Computed values

Formula, Space group, Method, Result, lab value
LaY, R-3m, DFT-r2SCAN, ρ_calc 5.36 g/cc; cohesive energy Ec 3.97 eV per atom, -
WTc3N4Cl8, C2, r2SCAN+U+rVV10, ρ_calc 4.29 g/cc; energy relative to the most stable decomposition products 130 meV atom⁻¹, -
chalcopyrite MgSiN2, -, DFT-r2SCAN, ρ_calc 3.16 g/cc; energy relative to the most stable decomposition products 33 meV atom⁻¹; cohesive energy Ec 5.33 eV per atom, "MgSiN2 (Pna21): density 3.12 g/cm³ (X-ray density, X-ray powder diffraction)"
TiNbC2, I41/amd, DFT-PBEsol, ρ_calc 6.528 g/cc; ⟨dNN⟩ 2.167 Å; lattice parameter a 4.375 Å; unit-cell parameter c 8.758 Å; ⟨d⟩ from the Nb site to its 6 NNs 2.198 Å, -
Na4NiOF4, R3m, r2SCAN+U, ρ_calc 3.51 g/cc, -
LiBa2O2Br, P3m1, r2SCAN+rVV10, ρ_calc 4.47 g/cc; energy relative to the most stable decomposition products 120 meV atom⁻¹; cohesive energy Ec 4.68 eV per atom, -
Ba3Cd, Cmcm, DFT-r2SCAN, ρ_calc 4.14 g/cc; energy relative to the most stable decomposition products 19 meV atom⁻¹; cohesive energy Ec 1.97 eV per atom; density of states at the Fermi energy 0.77 per eV per atom, -
TmOCl, R-3m, vdW-DF-cx, ρ_calc 6.59 g/cc; energy relative to the most stable decomposition products -113 meV atom⁻¹, -
Li2Mn5Ga5, P-3m1, DFT-r2SCAN, ρ_calc 6.11 g/cc; cohesive energy Ec 3.01 eV per atom; density of states at the Fermi energy 0.49 per eV per atom, -
zircon-type YbPO4, -, DFT-r2SCAN, ρ_calc 6.39 g/cc; energy relative to the most stable decomposition products -162 meV atom⁻¹; cohesive energy Ec 5.87 eV per atom, -
La3OsI3, P21/m, r2SCAN+rVV10, ρ_calc 6.43 g/cc; energy relative to the most stable decomposition products -43 meV atom⁻¹; cohesive energy Ec 4.90 eV per atom; density of states at the Fermi energy 0.00 per eV per atom, -
ordered Na0.5Li0.5N3, C2/m, r2SCAN+rVV10, ρ_calc 1.99 g/cc; energy relative to the most stable decomposition products 36 meV atom⁻¹; cohesive energy Ec 4.12 eV per atom, -
Ru2Ir7C, P3m1, DFT-r2SCAN, ρ_calc 19.56 g/cc; energy relative to the most stable decomposition products 125 meV atom⁻¹; cohesive energy Ec 6.92 eV per atom; density of states at the Fermi energy 0.82 per eV per atom, -
KBS2O8, C2, DFT-r2SCAN, ρ_calc 2.57 g/cc; cohesive energy Ec 4.69 eV per atom, -
Li2TiSiO5, P-1, r2SCAN+U, ρ_calc 2.96 g/cc; energy relative to the most stable decomposition products 31 meV atom⁻¹, -
Sc2Ir6B, Fm-3m, DFT-r2SCAN, ρ_calc 16.20 g/cc; cohesive energy Ec 7.16 eV per atom; density of states at the Fermi energy 0.39 per eV per atom, -
KCo2O4, P21/m, r2SCAN+rVV10, ρ_calc 4.38 g/cc; energy relative to the most stable decomposition products -26 meV atom⁻¹; cohesive energy Ec 4.70 eV per atom, -
Li2Rh3CuBi3, P63/mcm, r2SCAN+rVV10, ρ_calc 10.81 g/cc; energy relative to the most stable decomposition products 107 meV atom⁻¹; cohesive energy Ec 3.81 eV per atom; density of states at the Fermi energy 0.49 per eV per atom, -
HgIBr, Pna21, r2SCAN+rVV10, ρ_calc 6.15 g/cc; cohesive energy Ec 1.64 eV per atom, -
Rb3SrCa2Bi3, Pmmn, DFT-PBE, ρ_calc 4.26 g/cc; energy relative to the most stable decomposition products -9 meV atom⁻¹; cohesive energy Ec 2.41 eV per atom, -
CoCrO3, R3c, DFT-PBE, ρ_calc 5.71 g/cc; energy relative to the most stable decomposition products 28 meV atom⁻¹; cohesive energy Ec 5.19 eV per atom, -
SnO, P213, DFT-r2SCAN, ρ_calc 6.16 g/cc; energy relative to the most stable decomposition products 150 meV atom⁻¹; cohesive energy Ec 4.30 eV per atom, "SnO (P4/nmm): cohesive energy 837.1 kJ/mol, or 4.338 eV per atom (enthalpy of atomisation at 298.15 K); SnO (tetragonal, P4/nmm): density 6.446 g/cm³ (273 K)"
hexagonal C40 TiSi2, -, DFT-r2SCAN, ρ_calc 4.12 g/cc; energy relative to the most stable decomposition products 38 meV atom⁻¹; cohesive energy Ec 5.18 eV per atom; density of states at the Fermi energy 0.39 per eV per atom, "TiSi2 (orthorhombic, Fddd): density 4 g/cm³"
RbVBr3, P63/mmc, r2SCAN+rVV10, ρ_calc 4.28 g/cc; energy relative to the most stable decomposition products -45 meV atom⁻¹; cohesive energy Ec 3.65 eV per atom, -
RbTiCl3, P63/mmc, DFT-r2SCAN, ρ_calc 3.00 g/cc; energy relative to the most stable decomposition products -39 meV atom⁻¹; cohesive energy Ec 3.90 eV per atom, -
K2BaHfO4, P2/c, DFT-r2SCAN, ρ_calc 5.51 g/cc; energy relative to the most stable decomposition products 46 meV atom⁻¹; cohesive energy Ec 5.41 eV per atom, -
CrBrCl, C2/c, r2SCAN+U, ρ_calc 3.55 g/cc, -
Na2Mg4Hg4Cd, Ibam, DFT-r2SCAN, ρ_calc 7.01 g/cc; energy relative to the most stable decomposition products 41 meV atom⁻¹; cohesive energy Ec 1.27 eV per atom; density of states at the Fermi energy 0.39 per eV per atom, -
LaRu3Si2, P6/mmm, DFT-r2SCAN, ρ_calc 8.27 g/cc; energy relative to the most stable decomposition products 96 meV atom⁻¹; density of states at the Fermi energy 0.26 per eV per atom, -
Ca3TlAs, Cmcm, DFT-r2SCAN, ρ_calc 4.17 g/cc; cohesive energy Ec 3.06 eV per atom; density of states at the Fermi energy 0.24 per eV per atom, -
GdNiCuZnGa2, Cmcm, r2SCAN+rVV10, ρ_calc 8.38 g/cc; cohesive energy Ec 3.90 eV per atom; density of states at the Fermi energy 0.433 per eV per atom, -
BN, Cmme, r2SCAN+D4, ρ_calc 2.23 g/cc; energy relative to the most stable decomposition products 303 meV atom⁻¹, BN (phase not stated): density 2.25 g/cm³ (300 K)